DFT results

Crystal  Symmetry  Theory  Result
monoclinic Ca2PtAg  P21/m, No. 11  DFT-r2SCAN  ⟨V_Bader⟩(Ca) 14.7 Å3; ⟨V_Bader⟩(Pt) 36.5 Å3; ⟨V_Bader⟩(Ag) 31.6 Å3
Sc6P2O  P21/c  DFT-r2SCAN  ⟨V_Bader⟩(Sc) 15.4 Å3; ⟨V_Bader⟩(P) 28.1 Å3; ⟨V_Bader⟩(O) 12.4 Å3
monoclinic Sc2Pd2GaAl3  Cm, No. 8  DFT-r2SCAN  ⟨V_Bader⟩(Sc) 11.8 Å3; ⟨V_Bader⟩(Pd) 28.6 Å3; ⟨V_Bader⟩(Ga) 19.6 Å3; ⟨V_Bader⟩(Al) 12.2 Å3
monoclinic Rb3Al2As3  P21/m, No. 11  r2SCAN+rVV10  ⟨V_Bader⟩(Rb) 29.0 Å3; ⟨V_Bader⟩(Al) 7.7 Å3; ⟨V_Bader⟩(As) 43.2 Å3